DFT results

We ran r2SCAN on tantalum dioxide (I4₁/a) and found that its atomisation energy per atom including spin-orbit effects is 7.24 eV per atom. We ran r2SCAN on H₄Na₂Pt (I4/mmm) and found that its atomisation energy per atom including spin-orbit effects is 2.82 eV per atom.